monoclinic Be$_2$MgTe$_3$ in Cc, #9, antisite beryllium on the magnesium sublattice, defect formation energy minimized over growth conditions; r2SCAN+rVV10 with HSE06 band edges; defect formation energy at the valence band maximum (q = 0) 0.03 eV; defect formation energy at the valence band maximum (q = -1) 3.64 eV; defect formation energy at the valence band maximum (q = -2) 6.08 eV
monoclinic HgAg$_2$GeTe$_2$S$_2$ in C2, #5, silver monovacancy, defect formation energy minimized over growth conditions; r2SCAN+rVV10 with HSE06 band edges; defect formation energy at the valence band maximum (q = 0) 0.67 eV; defect formation energy at the valence band maximum (q = -1) 0.71 eV
Sr2ZrO4 in Pbam, F on O's site, site 4g at 0.21 0.05 0, in the growth that favours it most; r2SCAN with HSE06 band edges (remark: further charges may be stable); defect formation energy at the valence band maximum (q = +1) -3.69 eV; defect formation energy at the valence band maximum (q = 0) 0.84 eV; defect formation energy at the valence band maximum (q = -1) 5.99 eV
tetragonal ordered Hg$_{0.5}$Zn$_{0.5}$Se in I$\bar{4}$2d, #122, nitrogen-for-selenium substitution, defect formation energy minimized over growth conditions; r2SCAN+rVV10 with HSE06 band edges; defect formation energy at the valence band maximum (q = +1) 4.01 eV; defect formation energy at the valence band maximum (q = 0) 3.91 eV; defect formation energy at the valence band maximum (q = -1) 3.93 eV
monoclinic MgCu$_2$SiTe$_3$S in Cm, #8, nitrogen-for-tellurium substitution, 4b site (0.13, 0.24, 0.74), under growth conditions most favorable to the defect; r2SCAN+rVV10 with HSE06 band edges (remark: further charges may be stable); defect formation energy at the valence band maximum (q = 0) 3.20 eV; defect formation energy at the valence band maximum (q = -1) 3.41 eV
pseudowollastonite-type barium metagermanate, potassium-for-barium substitution, 4c site (0.25, 0.25, 0), most favorable growth conditions for this defect; r2SCAN with HSE06 band edges (remark: further charges may be stable); defect formation energy at the valence band maximum (q = 0) 1.76 eV; defect formation energy at the valence band maximum (q = -1) 3.29 eV
AgInSeS in Cc, N on Se's site, in the growth that favours it most; r2SCAN+rVV10 with HSE06 band edges; defect formation energy at the valence band maximum (q = +1) 4.49 eV; defect formation energy at the valence band maximum (q = 0) 3.71 eV; defect formation energy at the valence band maximum (q = -1) 4.19 eV
triclinic MgS$_2$O$_7$ (magnesium disulfate) in P$\bar{1}$, #2, oxygen monovacancy, Wyckoff 2i, x = 0.22, y = 0.52, z = 0.86, growth conditions giving the defect its lowest formation energy; r2SCAN with HSE06 band edges (remark: From another starting structure this defect rearranged the whole cell, so a lower form exists, its energies are upper limits, and its levels may be wrong); defect formation energy at the valence band maximum (q = +2) -1.19 eV; defect formation energy at the valence band maximum (q = +1) -0.44 eV; defect formation energy at the valence band maximum (q = 0) 1.03 eV; defect formation energy at the valence band maximum (q = -1) 6.06 eV; defect formation energy at the valence band maximum (q = -2) 11.96 eV
chalcopyrite BeSiN2 in I-42d, Be on Si's site, in the growth that favours it most; r2SCAN with HSE06 band edges; defect formation energy at the valence band maximum (q = +1) 3.42 eV; defect formation energy at the valence band maximum (q = 0) 4.43 eV; defect formation energy at the valence band maximum (q = -1) 5.55 eV; defect formation energy at the valence band maximum (q = -2) 7.85 eV
tetragonal Cu$_4$SiP$_8$ in I4$_1$/a, #88, nitrogen-for-phosphorus substitution, 16f site at (0.09, 0.14, 0.37), most favorable growth conditions for the defect; r2SCAN with HSE06 band edges; defect formation energy at the valence band maximum (q = 0) 2.44 eV; defect formation energy at the valence band maximum (q = -2) 6.42 eV
cubic ordered Cd$_{0.25}$Zn$_{0.75}$Te in P$\bar{4}$3m, #215, cadmium monovacancy, defect formation energy minimized over growth conditions; r2SCAN+rVV10 with HSE06 band edges; defect formation energy at the valence band maximum (q = -2) 2.57 eV
orthorhombic Sr$_2$SnO$_4$ (distrontium stannate) in Cmce, #64, aluminum-for-tin substitution, defect formation energy minimized over growth conditions; r2SCAN with HSE06 band edges (remark: further charges may be stable); defect formation energy at the valence band maximum (q = -1) 2.39 eV
beta-strontium imide, oxygen-for-nitrogen substitution, defect formation energy minimized over growth conditions; r2SCAN with HSE06 band edges; defect formation energy at the valence band maximum (q = -1) 3.67 eV
orthorhombic Li$_6$NBr$_3$ in Ibca, #73, promethium-for-lithium substitution, 16f site at (0.18, 0.14, 0.69), most favorable growth conditions for the defect; r2SCAN with HSE06 band edges; defect formation energy at the valence band maximum (q = +2) -2.08 eV; defect formation energy at the valence band maximum (q = +1) 0.17 eV; defect formation energy at the valence band maximum (q = 0) 3.24 eV; defect formation energy at the valence band maximum (q = -1) 6.71 eV; defect formation energy at the valence band maximum (q = -2) 10.83 eV
beta-indium(II) selenide in P6$_3$/mmc, #194, sulfur-for-selenium substitution, defect formation energy minimized over growth conditions; r2SCAN+rVV10 with HSE06 band edges; defect formation energy at the valence band maximum (q = 0) 0.06 eV
monoclinic La$_2$Zr$_2$O$_7$ (lanthanum zirconium oxide) in C2/m, #12, nitrogen-for-oxygen substitution, Wyckoff 4i, x = 0.44, y = 0, z = 0.72, growth conditions giving the defect its lowest formation energy; r2SCAN with HSE06 band edges; defect formation energy at the valence band maximum (q = +2) -0.80 eV; defect formation energy at the valence band maximum (q = 0) 2.31 eV; defect formation energy at the valence band maximum (q = -1) 4.37 eV
triclinic GaBi$_{25}$O$_{39}$ in P1, #1, antisite bismuth on the gallium sublattice, defect formation energy minimized over growth conditions; r2SCAN with HSE06 band edges (remark: further charges may be stable); defect formation energy at the valence band maximum (q = +2) -1.60 eV
Ga3AlP4 in P-43m, interstitial P, in the growth that favours it most; r2SCAN with HSE06 band edges; defect formation energy at the valence band maximum (q = +3) 2.88 eV; defect formation energy at the valence band maximum (q = +2) 2.79 eV; defect formation energy at the valence band maximum (q = +1) 2.62 eV; defect formation energy at the valence band maximum (q = 0) 3.74 eV; defect formation energy at the valence band maximum (q = -1) 5.02 eV
monoclinic InSbSe in Cm, #8, selenium monovacancy, Wyckoff site 2a, (x, y, z) = (0.89, 0, 0.22), atomic chemical potentials minimizing the defect formation energy; r2SCAN+rVV10 with HSE06 band edges (remark: further charges may be stable); defect formation energy at the valence band maximum (q = +2) 1.57 eV; defect formation energy at the valence band maximum (q = +1) 1.45 eV; defect formation energy at the valence band maximum (q = 0) 1.36 eV; defect formation energy at the valence band maximum (q = -1) 2.74 eV; defect formation energy at the valence band maximum (q = -2) 4.57 eV
rhombohedral bismuth iodide, magnesium-for-bismuth substitution, chemical potentials set by the host's decomposition products; r2SCAN+rVV10 with HSE06 band edges (remark: further charges may be stable); defect formation energy at the valence band maximum (q = +1) 1.48 eV; defect formation energy at the valence band maximum (q = 0) 1.27 eV; defect formation energy at the valence band maximum (q = -1) 2.01 eV
cubic Ba$_4$NaSb$_3$O$_{12}$ in Im$\bar{3}$m, #229, magnesium-for-sodium substitution, defect formation energy minimized over growth conditions; r2SCAN with HSE06 band edges (remark: further charges may be stable); defect formation energy at the valence band maximum (q = +1) -2.67 eV; defect formation energy at the valence band maximum (q = 0) 0.91 eV
monoclinic Al$_2$Ca$_4$Si$_2$O$_{11}$ in C2, #5, aluminum monovacancy, defect formation energy minimized over growth conditions; r2SCAN with HSE06 band edges (remark: further charges may be stable); defect formation energy at the valence band maximum (q = +2) 3.30 eV; defect formation energy at the valence band maximum (q = +1) 3.77 eV; defect formation energy at the valence band maximum (q = 0) 5.12 eV; defect formation energy at the valence band maximum (q = -1) 6.63 eV; defect formation energy at the valence band maximum (q = -2) 7.64 eV; defect formation energy at the valence band maximum (q = -3) 9.94 eV
monoclinic LaAs$_2$ (lanthanum diarsenide) in Cc, #9, oxygen-for-arsenic substitution, Wyckoff site 4a, (x, y, z) = (0.2, 0.38, 0.1), atomic chemical potentials minimizing the defect formation energy; r2SCAN with HSE06 band edges; defect formation energy at the valence band maximum (q = +1) 0.98 eV; defect formation energy at the valence band maximum (q = 0) 1.97 eV; defect formation energy at the valence band maximum (q = -1) 2.35 eV
tetragonal ordered CdTe$_{0.25}$Se$_{0.5}$S$_{0.25}$ in I$\bar{4}$2m, #121, cadmium monovacancy, defect formation energy minimized over growth conditions; r2SCAN+rVV10 with HSE06 band edges; defect formation energy at the valence band maximum (q = -2) 3.64 eV